Computed values

compound, symmetry, case, method, result
barium zinc bismuth antimonide Ba2ZnBiSb, Cmc21, -, HSE06 + spin-orbit coupling, Seebeck coefficient S_c of the undoped material at 300 K -384 μV/K; Seebeck coefficient S_c of the undoped material at 600 K -201 μV/K; Seebeck coefficient S_c of the undoped material at 900 K -113 μV/K
intermetallic Cu3AgIn, C2/m, -, DFT-r2SCAN, occupation n_3d per Cu atom 9.8; barycentre of the filled part of the Cu 3d band referenced to the Fermi energy -2.99 eV; occupation n_4d per Ag atom 9.8; barycentre of the filled part of the Ag 4d band referenced to the Fermi energy -4.99 eV; occupation n_5s per In atom 1.3; barycentre of the filled part of the In 5s band referenced to the Fermi energy -6.28 eV
MnPtAsO6, C2/c, -, r2SCAN+U, DOS at the Fermi level (SOC included) 0.05 per eV per atom
inverse spinel magnesium gallium oxide, P4122, at T = 300 K, DFT-r2SCAN, median phonon mean free path for heat conduction 250 nm; median group speed of heat-conducting phonon modes 4.6 km/s; median τ of heat-carrying phonons 43 ps